r²SCAN+rVV10 gives amorphous La59Hf41 oxynitride with 28% N (remark: a learned potential made the glass) a mass per unit volume of 7.54 g/cm3.
r²SCAN predicts that La3TiP5 [P63/mcm] has a shear modulus of 45.1 GPa, a Young's modulus (Y) of 114 GPa, a Poisson's ratio σ of 0.26, a theoretical density of 5.31 g/cm3, an incompressibility K of 79.2 GPa and a universal anisotropy index (5G_V/G_R + K_V/K_R − 6) of 0.09.
r²SCAN predicts that Cu2InSnS4 [No. 121] has a formation energy per atom of -0.45 eV atom⁻¹.
r²SCAN+rVV10 gives RuOBr2 [No. 71] a formation energy per atom of -0.71 eV atom⁻¹.
GGA-PBEsol predicts that chalcopyrite BeSiN2 [I-42d] has a calculated bandgap energy of 3.41 eV.
r²SCAN+rVV10 gives the PtSe2/W0.25Mo0.75Te2 vdW heterojunction a binding energy between the layers of 16.2 meV/Å^2, a vertical distance between the layers of 3.65 Å and an interface dipole barrier of 0.194 eV.
r²SCAN+rVV10 gives Y4SbTe2Se [No. 10] an elastic constant C46 of 26.3 GPa.
r²SCAN predicts that Pt2Al3 [No. 164] (600 K) has a median free path ℓ of the phonons that carry heat of 35 nm, a median v_g of heat-carrying phonons of 2.7 km s⁻¹ and a median phonon scattering time for heat-carrying modes of 10 ps.
r²SCAN gives KCa2ReN4 [No. 31] an electron mass parallel to the b-axis of 1.9 m_e, an effective electron mass in the c direction of 2.2 m_e and an effective electron mass in the a direction of 12 m_e.
r²SCAN+rVV10 predicts that Ag2PbSbCl8 [No. 10] has a calculated band gap with SOC of 0.00 eV.
r²SCAN predicts that Sr2Ti4O9F2 [No. 12] has a specific heat c_v at 298 K of 0.601 J/g·K.
r²SCAN+U predicts that V3Sb(PO4)4 [Pm] has a conduction-band density-of-states effective mass of 5.1 m_e, an effective DOS N_c (T = 300 K) of 2.9e+20 per cm³, a gap to the next-higher conduction band in the same spin channel of 0.02 eV, an exchange splitting between the conduction band minima of the two spin channels of 1.21 eV, an effective mass of a hole (m*_h) of 11 m_e and a hole DOS effective mass of 6.6 m_e.